La4Os6O19 in I23, (211) surface, ending in O over O, Os, Os (out of OsO) and 3 O and, on the other side, ending in O (out of OsO) over O, LaO3 and OsO / r2SCAN / surface energy averaged over both terminations: 1.41 J/m² / isotropic part of the mean tensile surface stress: 1.5 N/m
C₄H₈BF₄LiO in P2₁/c, no. 14 / r2SCAN+rVV10 / layer exfoliation energy: 13.3 meV Å⁻² / E_exf per atom: 15 meV atom⁻¹ / monolayer ionization potential: 6.73 eV / monolayer electron affinity: 0.38 eV